First-principles data

- tetragonal Pd$_5$InGe(112) in P4/mmm, tetragonal: r²SCAN r²SCAN adsorption energy of H -0.58 eV, *CO adsorption energy ΔE from r2SCAN -1.964 eV, ΔE(H*) − ΔE(CO*) computed with r2SCAN 1.39 eV
- MnCo in Pm-3m, (110) surface: r²SCAN r²SCAN adsorption energy of H -0.91 eV, r²SCAN adsorption energy of S -2.86 eV, r²SCAN adsorption energy difference ΔE_H* − ΔE_S* 1.96 eV